First-principles data

Within PET-OMAD-S (machine-learned potential), the lead bismuth selenide Pb7Bi4Se13 [C2/m, monoclinic] is found to have a unit cell volume (Z = 2) of 1370 Å³.
the zirconium selenide ZrSe2 [Pbca, orthorhombic] was studied in MACE-MPA-0 (machine-learned potential), where its unit cell volume equals 555.1 Å³ and its number of formula units Z equals 8.
Within DFT-r2SCAN, intermetallic Co12Ni17 [I-43m, cubic] is found to have a unit cell volume of 626.4 Å³, a number of formula units Z of 2 and a volume per atom of 10.80 Å³.
Sr6PbO8 [Fm-3m] was studied in DFT-r2SCAN, where its unit cell volume equals 1064 Å³, its number of formula units Z equals 4 and its volume per atom equals 17.73 Å³.
Sn4Te5Se3 [P3m1, trigonal] was studied in rVV10, where its unit cell volume equals 363.7 Å³ and its number of formula units Z equals 1.
Al4PSb3 [Pmm2, orthorhombic] was studied in DFT (LDA), where its unit cell volume equals 208.2 Å³, its number of formula units Z equals 1 and its volume per atom equals 26.03 Å³.
Within PBE+D3(BJ), β-GaSe is found to have a unit cell volume of 197.2 Å³ and a number of formula units Z of 4.
Pb3TeO6 [Cmcm, orthorhombic] was studied in rVV10, where its unit cell volume equals 832.9 Å³ and its number of atoms in the cell equals 40.